* fluorite CeO2: DFT (r2SCAN) unit cell volume (Z = 4) 160.8 Å³
* orthorhombic ZrSiO4 (space group #31): DFT (PBEsol) unit cell volume 123.1 Å³, number of atoms in the cell 12
* orthorhombic NiFeB2 (space group #31): DFT-LDA unit cell volume 60.20 Å³, number of formula units Z 2
* LiHF2 (space group R-3m): DFT (r2SCAN) unit cell volume (hexagonal axes) 99.36 Å³, number of atoms in the cell 12, volume per atom 8.280 Å³
* tetragonal Cu2AgAsS4 (space group #121): DFT (r2SCAN) unit cell volume 311.0 Å³, number of atoms in the cell 16
* orthorhombic GaRu (space group #71): PET-MAD-S 1.6 (machine-learned potential) unit cell volume (Z = 4) 114.1 Å³
* monoclinic Mo2TmO7F (space group #13): DFT (r2SCAN) unit cell volume 309.5 Å³, number of atoms in the cell 22
* orthorhombic HfZrSrBaO6 (space group #47): SevenNet-0 (machine-learned potential) unit cell volume 148.0 Å³, number of formula units Z 1